Calculations on ordered ZrI0.5Cl0.5Br2 (Cm, #8) (Cm-type order, 67% pairs of dissimilar atoms) with rMS-RPBEl (remark: doubtful: it includes the strain energy of another functional's geometry) yield a relative energy vs. Amm2 ordering of -1.122 meV per atom.